| compound | space group | functional | result |
|---|---|---|---|
| CaEu2(BO3)2 | #12 | r2SCAN meta-GGA | 2p orbital population per O atom (occupied states) 4.9; mean energy of the filled oxygen 2p states measured from the valence band edge -6.41 eV |
| KCrSnTe3 | #11 | r2SCAN+rVV10 | 3p orbital population per K atom (occupied states) 6.0; mean energy of the filled potassium 3p states measured from the valence band edge -14.70 eV; 3d orbital population per Cr atom (occupied states) 4.8; mean energy of the filled chromium 3d states measured from the valence band edge -2.30 eV; 5s orbital population per Sn atom (occupied states) 1.7; mean energy of the filled tin 5s states measured from the valence band edge -6.53 eV |
| Sc2RuGa | #123 | r2SCAN meta-GGA | 3d orbital population per Sc atom (occupied states) 1.8; centre of gravity of the occupied Sc 3d states with respect to the Fermi energy -1.91 eV; 4d orbital population per Ru atom (occupied states) 7.5; centre of gravity of the occupied Ru 4d states with respect to the Fermi energy -1.96 eV; 4s orbital population per Ga atom (occupied states) 1.2; centre of gravity of the occupied Ga 4s states with respect to the Fermi energy -6.73 eV |
| Sr4BiAsO | I4mm | r2SCAN+rVV10 | 6s orbital population per Bi atom (occupied states) 1.8; mean energy of the filled bismuth 6s states measured from the valence band edge -9.65 eV; 6p orbital population per Bi atom (occupied states) 5.0; mean energy of the filled bismuth 6p states measured from the valence band edge -1.09 eV; 4s orbital population per As atom (occupied states) 1.8; mean energy of the filled arsenic 4s states measured from the valence band edge -9.20 eV |
| PrZn3P3 | #194 | r2SCAN meta-GGA | 5d orbital population per Pr atom (occupied states) 2.1; 3d orbital population per Zn atom (occupied states) 10; mean energy of the filled zinc 3d states measured from the valence band edge -7.42 eV; 3p orbital population per P atom (occupied states) 4.5; mean energy of the filled phosphorus 3p states measured from the valence band edge -3.01 eV |
| Hf2MnPd | #225 | r2SCAN meta-GGA | 5d orbital population per Hf atom (occupied states) 3.0; centre of gravity of the occupied Hf 5d states with respect to the Fermi energy -2.49 eV; 3d orbital population per Mn atom (occupied states) 6.0; centre of gravity of the occupied Mn 3d states with respect to the Fermi energy -1.25 eV; 4d orbital population per Pd atom (occupied states) 9.1; centre of gravity of the occupied Pd 4d states with respect to the Fermi energy -4.42 eV |
| La3YSb2 | #72 | r2SCAN+rVV10 | 5s orbital population per Sb atom (occupied states) 1.5; centre of gravity of the occupied Sb 5s states with respect to the Fermi energy -9.43 eV; 5p orbital population per Sb atom (occupied states) 3.7; centre of gravity of the occupied Sb 5p states with respect to the Fermi energy -2.76 eV |
| PdCuAg14 | #38 | r2SCAN meta-GGA | 4d orbital population per Pd atom (occupied states) 9.6; centre of gravity of the occupied Pd 4d states with respect to the Fermi energy -2.21 eV; 3d orbital population per Cu atom (occupied states) 9.8; centre of gravity of the occupied Cu 3d states with respect to the Fermi energy -2.21 eV; 4d orbital population per Ag atom (occupied states) 9.9; centre of gravity of the occupied Ag 4d states with respect to the Fermi energy -4.73 eV |
| Tb3Ni6Al2 | #229 | r2SCAN meta-GGA | 5d orbital population per Tb atom (occupied states) 2.3; centre of gravity of the occupied Tb 5d states with respect to the Fermi energy -2.48 eV; 3d orbital population per Ni atom (occupied states) 8.9; centre of gravity of the occupied Ni 3d states with respect to the Fermi energy -2.07 eV; 3p orbital population per Al atom (occupied states) 2.4; centre of gravity of the occupied Al 3p states with respect to the Fermi energy -3.17 eV |
| La2Ir3GaGe4 | P-4m2 | r2SCAN meta-GGA | 4s orbital population per Ga atom (occupied states) 1.1; centre of gravity of the occupied Ga 4s states with respect to the Fermi energy -7.05 eV; 4p orbital population per Ga atom (occupied states) 2.1; centre of gravity of the occupied Ga 4p states with respect to the Fermi energy -4.40 eV; 4s orbital population per Ge atom (occupied states) 1.3; centre of gravity of the occupied Ge 4s states with respect to the Fermi energy -9.19 eV |
| La2Pt3SnSi4 | P-4m2 | r2SCAN meta-GGA | 5d orbital population per La atom (occupied states) 2.3; centre of gravity of the occupied La 5d states with respect to the Fermi energy -3.04 eV; 4f orbital population per La atom (occupied states) 0.2; centre of gravity of the occupied La 4f states with respect to the Fermi energy -2.13 eV; 5d orbital population per Pt atom (occupied states) 8.9; centre of gravity of the occupied Pt 5d states with respect to the Fermi energy -4.32 eV |
| Pu2O3 | Ia-3 | r2SCAN+U | 6d orbital population per Pu atom (occupied states) 1.2; mean energy of the filled plutonium 6d states measured from the valence band edge -4.77 eV; 5f orbital population per Pu atom (occupied states) 5.2; mean energy of the filled plutonium 5f states measured from the valence band edge -0.96 eV; 2p orbital population per O atom (occupied states) 4.7; mean energy of the filled oxygen 2p states measured from the valence band edge -4.37 eV |